Calculated properties

Task: estimate the DFT-LDA result for ZrMn2 Laves phase (remark: other calculations of this phase find no net moment).
Answer: total spin moment 1.06 μB per formula unit

Task: estimate the r2SCAN+rVV10 result for orthorhombic As7 In32 P24 Pt1 (space group Cmm2, no. 35).
Answer: total spin moment 0.00 μB/formula unit

Q: What does hybrid DFT (HSE06) give for CuHgSi3P5 (space group C2)?
A: The magnetic moment is 0.00 μB/formula unit.

Task: estimate the DFT (r2SCAN) result for monoclinic copper germanium selenide (space group Cc, no. 9).
Answer: magnetic moment 0.00 μB/formula unit

Task: estimate the DFT (r2SCAN) result for orthorhombic Np1 O6 Y2 (space group Immm, no. 71).
Answer: total magnetic moment 1.00 μB per formula unit

Q: What does HSEsol give for tetragonal Al1 La2 Mn1 O6 (space group P4/mmm, no. 123) (remark: doubtful; other calculations of this phase find no net moment)?
A: The total spin moment per formula unit is 4.0 μB.

Q: What does AM05 give for cubic Ca3 Ir1 O6 (space group Fm-3m, no. 225) (remark: another spin order may be lower)?
A: The total magnetic moment per formula unit is 1.43 μB.

Q: What does r2SCAN+U give for orthorhombic Cr1 O4 Ti1 (space group Pmn2_1, no. 31) (remark: the magnetic order is undecided)?
A: The total spin moment is 2.00 μB/formula unit.

Q: What does WC give for cubic copper aluminate (space group Fd-3m, no. 227)?
A: The magnetic moment is 0.99 μB per formula unit.

Q: What does r2SCAN+rVV10 give for tetragonal Br3 In1 O2 Tl4 (space group P-4m2, no. 115)?
A: The magnetic moment per formula unit is 0.00 μB.

Task: estimate the DFT (PBEsol) result for rhombohedral Ge1 Mn4 V3 (space group R-3m, no. 166) (remark: another spin order may be lower).
Answer: total spin moment 0.98 μB/formula unit

Q: What does DFT (r2SCAN) give for tetragonal Ge3 La2 Mn1 Rh4 (space group P-4m2, no. 115)?
A: The total spin moment per formula unit is 0.00 μB.

Task: estimate the DFT (r2SCAN) result for Mg5Te3Se2 (space group I-4m2).
Answer: total spin moment 0.00 μB per formula unit

Q: What does DFT (r2SCAN) give for monoclinic Fe2 Ni3 (space group C2/m, no. 12)?
A: The total spin moment is 7.55 μB/formula unit.

Q: What does DFT (r2SCAN) give for tetragonal Al2 Mn1 Ni1 (space group P4/mmm, no. 123)?
A: The magnetic moment is 0.00 μB/formula unit.

Q: What does r2SCAN+rVV10 give for tetragonal Nb5 Ni4 P4 (space group I4/m, no. 87)?
A: The magnetic moment is 0.00 μB per formula unit.

Task: estimate the DFT (r2SCAN) result for orthorhombic Cu3 Pd3 V2 (space group Fmmm, no. 69) (remark: another spin order may be lower).
Answer: magnetic moment 5.27 μB/formula unit

Q: What does r2SCAN+U give for rhombohedral F12 Fr2 K1 V3 (space group R-3, no. 148)?
A: The total magnetic moment is 6.00 μB/formula unit.

Task: estimate the r2SCAN+rVV10 result for monoclinic Ca1 Cu1 La1 Mn1 O6 (space group Pc, no. 7).
Answer: total magnetic moment 0.00 μB/formula unit

Task: estimate the DFT (r2SCAN) result for pyrochlore Pu2Zr2O7.
Answer: total magnetic moment 10.00 μB per formula unit

Q: What does DFT (r2SCAN) give for tetragonal Cu4 Hf3 (space group I4/mmm, no. 139)?
A: The net magnetic moment is 0.29 μB/formula unit.

Task: estimate the DFT (PBEsol) result for hexagonal B1 C1 Mg1 (space group P6_3/mmc, no. 194).
Answer: total magnetic moment 0.00 μB per formula unit

Task: estimate the GAM result for rhombohedral Ni2 Pd1 Pt1 (space group R-3m, no. 166) (remark: another spin order may be lower).
Answer: magnetic moment 2.11 μB per formula unit

Task: estimate the DFT (r2SCAN) result for cubic cobalt gallate (space group Fd-3m, no. 227) (remark: not the ground state).
Answer: total spin moment 3.00 μB per formula unit